Computed values

1. monoclinic Ca2B6O11 [P21/c], F_O, reduced coordinates (0.07, 0.2, 0.15), position 4e: r2SCAN with HSE06 band edges (+1/−1) defect level above the top of the valence band 5.27 eV, (+1/−1) defect level below the bottom of the conduction band 2.25 eV
2. orthorhombic intermetallic BaInBi3 [Pmn21]: r2SCAN+rVV10 worst-axis ρ0λ 36.5 ×10⁻¹⁶ Ω m²
3. orthorhombic yttrium molybdenum boride (YMoB4) [Pbam]: r2SCAN+rVV10 net magnetic moment μ 0.00 μ_B/atom
4. hexagonal barium strontium silicide (Ba2Sr3Si7) [P-62m]: r2SCAN average interband ε₂ between 800 and 2500 nm 14